{"formula": "RbTeF₅", "sg": "No. 46", "xc": "DFT (r2SCAN)", "volumetric mass density [g/cc]": 3.76, "energy above the convex hull of competing phases [meV per atom]": 7, "cohesive energy [eV per atom]": 3.63}
{"formula": "BiInSe3", "sg": "R3m", "xc": "r²SCAN, of the electrons alone, at long wavelengths", "refr. index": 3.304, "birefringence": 0.734}